N1 V1 Zr4 (C2/c, no. 15) was studied in r²SCAN, where its net spin moment equals 0.0 μB/atom.

Within r2SCAN+rVV10, As23Sb34Se43 glass (remark: a learned potential made the glass) is found to have an isochoric specific heat capacity from harmonic phonons at 100 K of 0.202 J g⁻¹ K⁻¹, an isochoric specific heat capacity from harmonic phonons at 150 K of 0.234 J g⁻¹ K⁻¹, an isochoric specific heat capacity from harmonic phonons at 200 K of 0.248 J g⁻¹ K⁻¹, an isochoric specific heat capacity from harmonic phonons at 250 K of 0.255 J g⁻¹ K⁻¹, an isochoric specific heat capacity from harmonic phonons at 300 K of 0.259 J g⁻¹ K⁻¹ and an isochoric specific heat capacity from harmonic phonons at 400 K of 0.264 J g⁻¹ K⁻¹.